crystal; space group; theory; remark; result
B2 RuTi; Pm-3m; DFT (r2SCAN); -; "cell volume 28.93 Å³; number of formula units Z 1"
CdFe3N4; Pc; DFT (r2SCAN); -; "volume of the unit cell (Z = 2) 170.2 Å³; volume per atom 10.64 Å³"
SiGe; P63/mmc; optB88-vdW; -; "volume of the conventional unit cell (4 atoms) 77.26 Å³; volume per atom 19.31 Å³"
SrMoTeO6; P312; DFT (r2SCAN); -; "unit-cell volume 133.1 Å³; number of formula units Z 1; volume per atom 14.79 Å³"
NbTe₃; No. 11; r2SCAN+D3(BJ); -; cell volume (8 atoms) 217.0 Å³
stannite Cu₂HgSnSe₄; No. 121; DFT-PBEsol; -; "cell volume 387.6 Å³; number of formula units Z 2"
Cu2Sn; P63/mmc; DFT (r2SCAN); -; "volume of the conventional unit cell 93.84 Å³; number of atoms in the cell 6"
Cu₃PS₃; No. 161; DFT (r2SCAN); -; volume of the unit cell (hexagonal axes, 42 atoms) 730.7 Å³
Hg₂SSe; No. 156; r2SCAN+rVV10; -; unit cell volume (4 atoms) 110.0 Å³
Sr₂AlRuO₆; No. 225; r2SCAN+rVV10; -; "volume of the conventional unit cell (40 atoms) 452.8 Å³; volume per atom 11.32 Å³"
Ge₅SSe₄; No. 71; DFT-PBEsol; -; "unit cell volume 420.5 Å³; number of atoms in the cell 20"
Bi₂HgO₄; No. 14; r2SCAN+rVV10; -; "volume of the unit cell 246.5 Å³; number of formula units Z 2"
Fe₄Ti₃O₁₂; No. 1; r2SCAN+U; -; "volume of the unit cell 219.1 Å³; number of atoms in the cell 19"
rhombohedral As₂Te₃; -; vdW-DF-C09; -; "volume of the unit cell (hexagonal axes) 421.3 Å³; number of atoms in the cell 15"
CdHgTe₂; No. 115; PET-MAD-S 1.6 (machine-learned potential); -; "unit cell volume 141.5 Å³; number of atoms in the cell 4; volume per atom 35.37 Å³"
CsTiTe₂; No. 164; DFT (r2SCAN); -; "cell volume V (Z = 1) 136.8 Å³; volume per atom 34.19 Å³"
ZrGeO₄; No. 4; rigid-ion Morse (force field); doubtful: it relaxed to a cell whose proportions differ from the given one's by over 8%; volume of the conventional unit cell (12 atoms) 131.8 Å³
BeZn2CdSeTe3; Pm; DFT-PBEsol; -; "unit-cell volume 211.1 Å³; number of formula units Z 1; volume per atom 26.38 Å³"
Ni3AlC; Pm-3m; DFT (r2SCAN); -; conventional cell volume (Z = 1) 52.33 Å³
CsSrCaO₆Br; No. 146; hybrid DFT (HSE06); -; unit cell volume (hexagonal axes, 30 atoms) 488.7 Å³
Ba8Pt4Ag; Cm; DFT (r2SCAN); -; "unit-cell volume 1153 Å³; number of atoms in the cell 26; volume per atom 44.36 Å³"
thortveitite-type Ca₂As₂O₇; -; DFT-PBEsol; -; unit cell volume (Z = 2) 318.2 Å³
chalcopyrite CuGaSe₂; -; HSEsol; -; "volume of the conventional unit cell 342.0 Å³; number of atoms in the cell 16"
K3Sc2TiTe6; C2/m; r2SCAN+rVV10; -; "volume of the unit cell 753.1 Å³; number of atoms in the cell 24; volume per atom 31.38 Å³"